DFT results

formula	space group	theory	result
Mg$_{2}$AgGaSe$_{4}$	No. 121	DFT-r2SCAN	volume of the conventional unit cell (Z = 2) 409.4 Å³; volume per atom 25.59 Å³
VFeRuZn	No. 216	DFT-r2SCAN	unit cell volume 205.0 Å³; number of formula units Z 4
Mo9Se11	Cmcm	DFT-r2SCAN	unit-cell volume 1785 Å³; number of atoms in the cell 80
SrF$_{2}$	No. 62	DFT-PBEsol	conventional cell volume 174.3 Å³; number of atoms in the cell 12
InAlO$_{3}$	No. 12	DFT-r2SCAN	volume of the unit cell 235.6 Å³; number of atoms in the cell 20
Sr3MgCdSb2Te2	P3m1	r²SCAN+rVV10	cell volume V 301.0 Å³; number of formula units Z 1
BaMgBiF	No. 129	DFT-r2SCAN	conventional cell volume 215.5 Å³; number of atoms in the cell 8
MgSc$_{2}$Hf	No. 166	r²SCAN+SOC	volume of the conventional unit cell (hexagonal axes, Z = 3) 284.3 Å³
IrI₃	P3̄1m	r²SCAN+rVV10	volume of the conventional unit cell 270.2 Å³; number of atoms in the cell 8
Sr$_{3}$Au$_{2}$	No. 148	DFT-r2SCAN	unit-cell volume (hexagonal axes) 1494 Å³; number of atoms in the cell 45
L12 AuCu$_{3}$	No. 221	DFT-r2SCAN	unit cell volume (Z = 1) 52.04 Å³
VMoB2	Amm2	DFT-PBEsol	cell volume 76.33 Å³; number of atoms in the cell 8
cubic SnHfO$_{3}$	-	MACE-MPA-0 (machine-learned potential)	cell volume V (5 atoms) 71.07 Å³
CI4	Fdd2	r²SCAN+D3(BJ)	unit cell volume (40 atoms) 1560 Å³; volume per atom 38.99 Å³
Ag$_{3}$Au$_{3}$O$_{4}$	No. 166	DFT (LDA)	conventional cell volume (hexagonal axes) 461.0 Å³; number of atoms in the cell 30
Ti4Si3Ge	P2/m	DFT-PBEsol	unit cell volume 116.5 Å³; number of atoms in the cell 8; volume per atom 14.56 Å³